Calculated properties

When LaYSb (P4/nmm) is calculated with DFT-PBEsol, the conventional cell volume is 180.3 Å³ and the number of formula units Z is 2. We ran DFT-r2SCAN on CsAlSi3O8 (P-1) and found that its conventional cell volume (26 atoms) is 388.2 Å³.